DFT results

compound & symmetry & theory & remark & result \\
\hline
Th3P4-type La3S4 & - & DFT (r2SCAN) & - & cell volume (28 atoms) 671.7 Å³ \\
CeGa & Pm-3m & DFT (r2SCAN) & - & unit cell volume (Z = 1) 49.73 Å³; volume per atom 24.87 Å³ \\
PbZnS2 & Pmn21 & DFT (r2SCAN) & - & cell volume V (8 atoms) 202.3 Å³ \\
scheelite-type ThGeO4 & - & DFT-PBEsol & - & volume of the conventional unit cell (24 atoms) 302.6 Å³ \\
CsRbPdI6 & F-43m & HSEsol & - & cell volume (36 atoms) 1413 Å³ \\
CsMnHfAsS2 & Cmcm & hybrid DFT (HSE06) & - & cell volume V (Z = 4) 639.4 Å³; volume per atom 26.64 Å³ \\
SrLaCuIn & F-43m & vdW-DF & - & conventional cell volume (16 atoms) 489.6 Å³; volume per atom 30.60 Å³ \\
defect chalcopyrite CdGa2Te4 & I-4 & DFT-PBEsol & - & unit-cell volume (14 atoms) 438.0 Å³ \\
monoclinic As2Te3 & - & revPBE+D3 & - & conventional cell volume (20 atoms) 528.0 Å³ \\
Al3GaNPAs2 & Cm & LAK & - & cell volume V 303.4 Å³; number of atoms in the cell 16 \\
TaVMoO8 & P1 & r²SCAN+rVV10 & doubtful: the cell isn't fully relaxed & conventional cell volume (11 atoms) 145.4 Å³ \\
Cd2Sc2O5 & Cm & DFT (r2SCAN) & - & unit cell volume 1869 Å³; number of atoms in the cell 144 \\